First-principles data

Calculations on YV6Ge6 (P6/mmm) with r2SCAN yield a plasma frequency along the a axis of 2.8 eV and an ωp (E ∥ c) of 1.4 eV.
With r2SCAN+rVV10, we obtain for Rb4IBr3 (Cmmm) a nearest-neighbour Rb–Br distance of 3.40 Å and a nearest-neighbour Rb–I distance of 3.56 Å.
Calculations on Li4(BH4)(NH2)3 (I213) with r2SCAN yield a 1D u_rms(Li) at 298 K of 0.152 Å, a 1D u_rms(B) at 298 K of 0.142 Å, a 1D u_rms(N) at 298 K of 0.133 Å and a 1D u_rms(H) at 298 K of 0.222 Å.
With r2SCAN shifted to the HSE06 gap, we obtain for Na2ZnInF8 (P2/m) a static refractive index n(0) of 1.63, an ε∞ of 2.67, an optical constant n at 589 nm of 2.14, a long-wavelength birefringence of 0.210, a birefringence at 589 nm of 0.296 and a direct absorption edge (α = 1 μm⁻¹) of 1.88 eV.